Simulation summary

LuYSi2O7 (C2) by r²SCAN → energy separation between the two highest valence bands 0.10 eV
Cs₂O₈P₂Zr (#164) by r²SCAN → energy separation between the two highest valence bands 0.00 eV
As₄Hg₉O₁₆ (#161) by r²SCAN → energy separation between the two highest valence bands 0.00 eV
Na₂O₆PtSe₂ (#12) by r²SCAN → energy separation between the two highest valence bands 0.28 eV
PmS₃Sc (#62) by r²SCAN → energy separation between the two highest valence bands 0.06 eV
C₇H₁₄O₆ (#5) by r2SCAN+rVV10 → energy separation between the two highest valence bands 0.04 eV
GeRb₄Se₆Sn (#1) by r2SCAN+rVV10 → energy separation between the two highest valence bands 0.01 eV
Cl₆CsNa₂Y (#146) by r2SCAN+rVV10 → energy separation between the two highest valence bands 0.00 eV